DFT results

[DFT (r2SCAN)] ZnSiAsP in Cc (remark: signs depend on the cell's orientation): second-harmonic coefficient (d31) = -66.3 pm/V, second-harmonic coefficient (d32) = 66.3 pm/V, second-harmonic coefficient (d11) = 12.2 pm/V, second-harmonic coefficient (d13) = -2.49 pm/V, second-harmonic coefficient (d12) = -2.05 pm/V, second-harmonic coefficient (d33) = 0.59 pm/V
[DFT (r2SCAN)] AlTa₃P₆O₂₄ in R3 (remark: signs depend on the cell's orientation): second-harmonic coefficient (d33) = -1.18 pm/V, second-harmonic coefficient (d11) = -0.76 pm/V, second-harmonic coefficient (d22) = 0.66 pm/V, second-harmonic coefficient (d31) = 0.50 pm/V
[DFT (r2SCAN)] BaBAsO5 in P3121 (remark: signs depend on the cell's orientation): second-harmonic coefficient (d11) = 0.07 pm/V
[DFT (r2SCAN)] Al₂SbP in P4̄m2 (remark: signs depend on the cell's orientation): second-harmonic coefficient (d31) = 30.0 pm/V